## BaLi2GeTe4 in I-42m
r²SCAN+rVV10 results
unit cell volume (16 atoms): 506.9 Å³
volume per atom: 31.68 Å³

## YNi5 in P6/mmm
rSCAN results
unit cell volume (Z = 1): 79.11 Å³

## Al3Pd2La in P6/mmm
GGA-PBE results
unit cell volume (Z = 1): 113.4 Å³

## NbRuCN in R3m
GGA-PBEsol results
unit cell volume (hexagonal axes, Z = 3): 126.1 Å³

## C7H6BrCl in Pna2_1
r²SCAN+rVV10 results
unit cell volume (60 atoms): 717.6 Å³
volume per atom: 11.96 Å³

## C6H5FN2O in P21/c
r²SCAN+rVV10 results
unit cell volume (60 atoms): 581.4 Å³

## Tb2RhAl4Si2 in I4/mmm
r²SCAN results
unit cell volume (Z = 2): 336.2 Å³

## Ni9GeSb2 in P4/mmm
GGA-PBEsol results
unit cell volume: 143.4 Å³
number of atoms in the cell: 12